Computed values

SrYAl2 [Amm2] by DFT (LDA) → V/N 25.8 Å³ per atom
monoclinic Ta₂V₄Ga₃C₃ [C2/c] by DFT (r2SCAN) → Ta 5d PDOS per atom integrated over occupied states 3.9, normalized first moment of the occupied Ta 5d projected density of states about EF -3.61 eV, V 3d PDOS per atom integrated over occupied states 3.9, normalized first moment of the occupied V 3d projected density of states about EF -2.66 eV, Ga 4s PDOS per atom integrated over occupied states 1.1, normalized first moment of the occupied Ga 4s projected density of states about EF -6.92 eV
monoclinic Ag₃GeI₂F₆ [C2/m] by DFT (r2SCAN) → abs. cross section per particle volume (small sphere in water, 400–700 nm) 2.7 μm²/μm³, abs. cross section per particle volume (small sphere in water, 700–1350 nm) 11 μm²/μm³
orthorhombic CuNiAsS₂ [Cmc2₁] by DFT (r2SCAN) → reflectance at 450 nm 44 %, reflectance at 550 nm 44 %, reflectance at 633 nm 48 %, reflectance at 650 nm 48 %
monoclinic TiSSe [Pc] by vdW-DF-cx (remark: doubtful: it includes the strain energy of another functional's geometry) → E − E(I212121 ordering) -0.029 meV/atom
monoclinic NaMgMnBr₅ [C2/c] by r2SCAN+U+rVV10 → shortest Mn–Br bond length 2.49 Å, shortest Mg–Br bond length 2.64 Å, shortest Na–Br bond length 2.92 Å
monoclinic TlAlTe₂ [C2/m] by r2SCAN + spin-orbit coupling → valence-band spin splitting 0.00 meV, linear-in-k valence-band spin-splitting parameter 0.00 eV Å, CB spin splitting 0.00 meV, spin-splitting parameter α of the conduction band 0.00 eV Å
rhombohedral PrCuO₃ [R3̄c] by PBEsol+DMFT (remark: 4f levels left out) → calculated electronic band gap 0.00 eV